Calculated properties

DFT (r2SCAN) predicts that Mg2PH (R-3m) has a unit-cell volume (hexagonal axes) of 175.7 Å³ and a number of formula units Z of 3.
DFT (PBEsol) gives Sc2Zr2Si3GeAs4 (Fmm2) a unit-cell volume of 858.7 Å³ and a number of formula units Z of 4.
rVV10 predicts that Sn3Ge2Te10 (P-3m1) has a unit-cell volume of 472.7 Å³ and a number of formula units Z of 1.
DFT (r2SCAN) predicts that Hf5ZnSn3 (P63/mcm) has a unit-cell volume (18 atoms) of 369.5 Å³.
revPBE predicts that TaInSe2 (P-6m2) has a unit-cell volume (4 atoms) of 100.7 Å³.
HISS predicts that Cs2KRbS2 (P-4m2) has a unit-cell volume of 245.0 Å³ and a number of formula units Z of 1.
DFT (LDA) predicts that ScPtCuIn (F-43m) has a unit-cell volume (16 atoms) of 257.3 Å³.
DFT (r2SCAN) predicts that AgTi3 (I4/mmm) has a unit-cell volume (Z = 2) of 135.6 Å³ and a volume per atom of 16.95 Å³.